Calculated properties

| compound | space group | method | remark | result |
|---|---|---|---|---|
| ThRuSn | Pnma | r²SCAN | - | net magnetic moment 0.00 μB per formula unit |
| Cu2CaSiS4 | I-42m, no. 121 | r²SCAN | - | net moment 0.00 μB per formula unit |
| InReO4 | I41/a | r²SCAN+rVV10 | - | magnetic moment 0.00 μB per formula unit |
| Al5Rh3Mg2 | R-3m, no. 166 | r²SCAN | - | net moment 0.00 μB per formula unit |
| ScBiO4 | P-421m, no. 113 | r²SCAN | - | net moment 0.00 μB per formula unit |
| NiTh2C2 | I4/mmm, no. 139 | r²SCAN | - | magnetic moment 0.00 μB/formula unit |
| NiCaC2 | Amm2, no. 38 | r²SCAN | - | net magnetic moment per formula unit 0.00 μB |
| Zr2N2Se | P63/mmc | r²SCAN+rVV10 | - | net magnetic moment 0.00 μB per formula unit |
| MnPtY | Pmma, no. 51 | PBEsol | not the ground state | total magnetic moment 1.61 μB per formula unit |
| NbTaLi2O4 | P-6m2, no. 187 | r²SCAN | - | total spin moment 0.00 μB/formula unit |
| K5Te3 | I4/m, no. 87 | r²SCAN+rVV10 | - | magnetic moment 0.00 μB per formula unit |
| AgCsSi2Te4 | P2/m, no. 10 | r²SCAN+rVV10 | - | net moment 0.00 μB per formula unit |
| NiTc7 | P-6m2, no. 187 | r²SCAN | - | net moment per formula unit 0.00 μB |
| gadolinium aluminate (GdAlO3) | R-3c, no. 167 | PBEsol | other calculations of this phase find no net moment | total magnetic moment 7.0 μB/formula unit |
| TiCaTeO6 | P312, no. 149 | r²SCAN | - | net magnetic moment per formula unit 0.00 μB |
| ZnLu2O4 | Pmc21, no. 26 | r²SCAN | - | net magnetic moment 0.00 μB/formula unit |